DFT results

Ba₂Au₃Al (No. 25)
functional: r2SCAN meta-GGA
elastic constant C11: 52.8 GPa
elastic constant C12: 36.6 GPa
elastic constant C13: 31.6 GPa
elastic constant C22: 81.7 GPa
elastic constant C23: 50.7 GPa
elastic constant C33: 85.6 GPa

Cs₂Be₂S₃ (No. 15)
functional: r2SCAN+rVV10
elastic constant C44: 10.3 GPa
elastic constant C55: 10.2 GPa
elastic constant C66: 4.4 GPa
elastic constant C15: 5.9 GPa
elastic constant C25: 0.6 GPa
elastic constant C35: -1.9 GPa

C₁₄H₁₀BrNO₂ (No. 9)
functional: r2SCAN+rVV10
elastic constant C11: 20.5 GPa
elastic constant C12: 9.2 GPa
elastic constant C13: 10.2 GPa
elastic constant C22: 15.6 GPa
elastic constant C23: 8.8 GPa
elastic constant C33: 17.2 GPa

C₁₅H₁₄CoN₂O₄ (No. 2)
functional: r2SCAN+rVV10
elastic constant C44: 9.3 GPa
elastic constant C55: 29.4 GPa
elastic constant C66: 9.4 GPa
elastic constant C14: -4.3 GPa
elastic constant C15: 15.0 GPa
elastic constant C16: -1.8 GPa